- HfAl8C7 in R-3m: r2SCAN, harmonic ratio of the lowest phonon gap's upper edge to its lower (1 if there is no gap) by r2SCAN 1.04, zero-point energy by r2SCAN 85.1 meV per atom, vibrational entropy at 298 K by r2SCAN 219 J/(mol K)
- Cu3PO4 in P-3m1, No. 164: a learned potential, harmonic, on a structure that the potential relaxed and DFT didn't ratio of the lowest phonon gap's upper edge to its lower (1 if there is no gap) by a learned potential 1.2, zero-point energy by a learned potential 70.5 meV per atom, vibrational entropy at 298 K by a learned potential 204.0 J/(mol K)